| Compound | Space group | Case | Theory | Remark | Result |
|---|---|---|---|---|---|
| Ag3BO3 | No. 167 | vacancy on the O sublattice, in equilibrium with the phases into which the crystal would decompose | r2SCAN with HSE06 band edges | further charges may be stable | formation energy E_f of the defect with charge +2 for a Fermi level at the top of the valence band 1.08 eV; formation energy E_f of the defect with charge +1 for a Fermi level at the top of the valence band 2.16 eV; formation energy E_f of the defect with charge 0 for a Fermi level at the top of the valence band 3.21 eV |
| BeCN2 | No. 119 | Be-site Sc, in equilibrium with the phases into which the crystal would decompose | r2SCAN with HSE06 band edges | - | formation energy E_f of the defect with charge +1 for a Fermi level at the top of the valence band 0.07 eV; formation energy E_f of the defect with charge 0 for a Fermi level at the top of the valence band 3.11 eV; formation energy E_f of the defect with charge -1 for a Fermi level at the top of the valence band 6.55 eV; formation energy E_f of the defect with charge -2 for a Fermi level at the top of the valence band 11.20 eV; formation energy E_f of the defect with charge -3 for a Fermi level at the top of the valence band 14.26 eV |
| Ba3CdTa2O9 | P-3m1 | Ta vacancy, in the growth that favours it most | r2SCAN with HSE06 band edges | - | formation energy E_f of the defect with charge +1 for a Fermi level at the top of the valence band 3.06 eV; formation energy E_f of the defect with charge 0 for a Fermi level at the top of the valence band 3.97 eV; formation energy E_f of the defect with charge -1 for a Fermi level at the top of the valence band 5.64 eV; formation energy E_f of the defect with charge -2 for a Fermi level at the top of the valence band 8.34 eV; formation energy E_f of the defect with charge -3 for a Fermi level at the top of the valence band 10.71 eV; formation energy E_f of the defect with charge -4 for a Fermi level at the top of the valence band 13.19 eV |
| ZnBe3Te4 | No. 215 | Te-site F, in the growth that favours it most | r2SCAN with HSE06 band edges | - | formation energy E_f of the defect with charge +1 for a Fermi level at the top of the valence band 1.53 eV; formation energy E_f of the defect with charge 0 for a Fermi level at the top of the valence band 3.27 eV; formation energy E_f of the defect with charge -1 for a Fermi level at the top of the valence band 4.27 eV |
| ZnGa2Se4 | No. 111 | Zn-site Pm, in the growth that favours it most | r2SCAN with HSE06 band edges | - | formation energy E_f of the defect with charge +1 for a Fermi level at the top of the valence band 0.53 eV; formation energy E_f of the defect with charge 0 for a Fermi level at the top of the valence band 2.68 eV; formation energy E_f of the defect with charge -1 for a Fermi level at the top of the valence band 5.12 eV |
| β-TaON | No. 14 | interstitial N, in the growth that favours it most | r2SCAN with HSE06 band edges | further charges may be stable | formation energy E_f of the defect with charge +3 for a Fermi level at the top of the valence band 2.08 eV; formation energy E_f of the defect with charge +2 for a Fermi level at the top of the valence band 2.86 eV; formation energy E_f of the defect with charge +1 for a Fermi level at the top of the valence band 3.55 eV; formation energy E_f of the defect with charge 0 for a Fermi level at the top of the valence band 5.79 eV; formation energy E_f of the defect with charge -1 for a Fermi level at the top of the valence band 7.15 eV; formation energy E_f of the defect with charge -2 for a Fermi level at the top of the valence band 10.71 eV |
| AgAuCl4 | C2/c | Au vacancy, in equilibrium with the phases into which the crystal would decompose | r2SCAN+rVV10 with HSE06 band edges | further charges may be stable | formation energy E_f of the defect with charge +1 for a Fermi level at the top of the valence band 2.11 eV; formation energy E_f of the defect with charge 0 for a Fermi level at the top of the valence band 2.50 eV; formation energy E_f of the defect with charge -1 for a Fermi level at the top of the valence band 3.63 eV |
| Sm2CoScO6 | P21/c | Sm on Sc's site, in the growth that favours it most | r2SCAN with HSE06 band edges | further charges may be stable | formation energy E_f of the defect with charge 0 for a Fermi level at the top of the valence band 1.86 eV |
| ordered Mg0.25Cd0.75Te | No. 38 | Cd on the Te site, site 4d at 0 0.25 0.88, in the growth that favours it most | r2SCAN+rVV10 with HSE06 band edges | further charges may be stable | formation energy E_f of the defect with charge +2 for a Fermi level at the top of the valence band 0.43 eV; formation energy E_f of the defect with charge +1 for a Fermi level at the top of the valence band 1.45 eV; formation energy E_f of the defect with charge 0 for a Fermi level at the top of the valence band 2.38 eV; formation energy E_f of the defect with charge -1 for a Fermi level at the top of the valence band 4.15 eV; formation energy E_f of the defect with charge -2 for a Fermi level at the top of the valence band 6.40 eV |
| Mg5CdO6 | No. 12 | vacancy on the O sublattice, site 8j at 0.24 0.18 0.24, in the growth that favours it most | r2SCAN with HSE06 band edges | further charges may be stable | formation energy E_f of the defect with charge +2 for a Fermi level at the top of the valence band -1.75 eV; formation energy E_f of the defect with charge +1 for a Fermi level at the top of the valence band 0.48 eV; formation energy E_f of the defect with charge 0 for a Fermi level at the top of the valence band 3.20 eV |
| triclinic CaSi2O5 | - | interstitial Si, in the growth that favours it most | r2SCAN with HSE06 band edges | - | formation energy E_f of the defect with charge -2 for a Fermi level at the top of the valence band 17.72 eV |
| BaSe2 | No. 15 | H interstitial, in the growth that favours it most | r2SCAN+rVV10 with HSE06 band edges | - | formation energy E_f of the defect with charge +1 for a Fermi level at the top of the valence band 0.70 eV; formation energy E_f of the defect with charge 0 for a Fermi level at the top of the valence band 1.61 eV; formation energy E_f of the defect with charge -1 for a Fermi level at the top of the valence band 2.20 eV |